formula  space group  functional  result
Co₂Pt₇ intermetallic  Fmmm, No. 69  MEAM (force field)  cell volume V 518.7 Å³; number of atoms in the cell 36; volume per atom 14.41 Å³
beryllium cadmium selenide BeCdSe₂  Pna2₁, No. 33  DFT (PBEsol)  cell volume (16 atoms) 347.1 Å³